r2SCAN with independent particles and HSE06's gap predicts that As3CuK3LiSi (P21/m, No. 11) has an IPA optical dielectric constant of 7.54, a maximum theoretical power conversion efficiency (PCE) of a solar absorber layer 500 nm thick of 19.8 % and an α(589 nm) of 19.07 per μm.